When Ti15N2 [P-1] is calculated with DFT-r2SCAN, the total spin moment per formula unit is 0.00 μB.
We ran DFT-r2SCAN on monoclinic Ru3SeS5 [No. 4] and found that its total spin moment per formula unit is 0.00 μB.
We ran DFT-r2SCAN on tetragonal Ti3YBa2O8 [No. 123] (remark: the magnetic order is undecided) and found that its total spin moment per formula unit is 0.32 μB.
When trigonal Al2MnMo3C2 [No. 156] is calculated with DFT-r2SCAN, the total spin moment per formula unit is 2.17 μB.
When Sc2BiFeO6 [Cm] is calculated with DFT (LDA) (remark: another spin order may be lower), the total spin moment per formula unit is 5.0 μB.
We ran DFT-r2SCAN on tetragonal InPd2Li [No. 139] and found that its total spin moment per formula unit is 0.00 μB.
When tetragonal MnScGe [No. 139] is calculated with DFT-r2SCAN (remark: another spin order may be lower), the total spin moment per formula unit is 3.92 μB.
When monoclinic BeIF [No. 14] is calculated with HSE06+D3, the total spin moment per formula unit is 0.00 μB.
We ran DFT-r2SCAN on tetragonal Cu7Mn [No. 139] and found that its total spin moment per formula unit is 0.00 μB.
We ran DFT-PBE on hexagonal Ni7Lu3B2 [No. 194] and found that its total spin moment per formula unit is 0.00 μB.
We ran DFT (LDA) on trigonal ReNb2ZrS8 [No. 156] and found that its total spin moment per formula unit is 0.00 μB.
When tetragonal ReCr2AgO8 [No. 82] is calculated with DFT-r2SCAN (remark: another spin order may be lower), the total spin moment per formula unit is 4.00 μB.
When cubic ZnRuNb6 [No. 200] is calculated with DFT-r2SCAN, the total spin moment per formula unit is 0.00 μB.
We ran DFT-r2SCAN on triclinic K2H4CoTe2O10 [No. 2] (remark: another spin order may be lower) and found that its total spin moment per formula unit is 1.00 μB.
When tetragonal SnMnTi [No. 129] is calculated with DFT-r2SCAN, the total spin moment per formula unit is 2.91 μB.
We ran DFT-PBEsol on tetragonal PdCaBa [No. 107] and found that its total spin moment per formula unit is 0.00 μB.
We ran DFT-r2SCAN on hexagonal Ta4TiSe8 [No. 194] and found that its total spin moment per formula unit is 0.80 μB.
We ran DFT-PBE on Y2ScTiO6 [I4/m] (remark: another spin order may be lower) and found that its total spin moment per formula unit is 0.81 μB.
When cubic Cd2AgCe [No. 225] is calculated with DFT-PBEsol (remark: other calculations of this phase find no net moment), the total spin moment per formula unit is 0.69 μB.
When W2CoB2 [P4/mbm] is calculated with DFT-r2SCAN, the total spin moment per formula unit is 0.00 μB.
When orthorhombic La2Te [No. 63] is calculated with r²SCAN+rVV10, the total spin moment per formula unit is 0.00 μB.
We ran DFT-r2SCAN on monoclinic Yb2Te4O11 [No. 15] and found that its total spin moment per formula unit is 2.00 μB.
We ran DFT-r2SCAN on KLi2AlF6 [P63mc] and found that its total spin moment per formula unit is 0.00 μB.
When ikunolite (Bi4S3) [R-3m] is calculated with r²SCAN+rVV10, the total spin moment per formula unit is 0.00 μB.
When trigonal Bi4LiS7 [No. 164] is calculated with r²SCAN+rVV10 (remark: the magnetic order is undecided), the total spin moment per formula unit is 0.35 μB.
When orthorhombic Tc3Ba2O8 [No. 65] is calculated with DFT-HSE06, the total spin moment per formula unit is 0.00 μB.
When orthorhombic VZrO4 [No. 26] is calculated with HSEsol (remark: another spin order may be lower), the total spin moment per formula unit is 1.00 μB.
When cubic Tl3SbSe4 [No. 217] is calculated with r²SCAN+rVV10, the total spin moment per formula unit is 0.00 μB.
When orthorhombic Bi2GeO5 [No. 36] is calculated with DFT-r2SCAN, the total spin moment per formula unit is 0.00 μB.
We ran DFT-r2SCAN on trigonal Ga2Ni4Li3 [No. 164] and found that its total spin moment per formula unit is 0.00 μB.
When hexagonal MoHfB2C [No. 187] is calculated with DFT-r2SCAN, the total spin moment per formula unit is 0.00 μB.
When cubic Ti3GeN [No. 221] is calculated with DFT-r2SCAN, the total spin moment per formula unit is 2.87 μB.